{"formula": "Cu₂InBSe₄", "sg": "No. 121", "xc": "DFT-r2SCAN", "remark": "no self-trapped carrier was found", "hole self-trapping energy [eV]": 0.00}
{"formula": "Sc₇In₂₄SbS₄₈", "sg": "No. 146", "xc": "DFT-r2SCAN", "hole self-trapping energy [eV]": 0.26, "depth of the self-trapped hole's level [eV]": 0.62}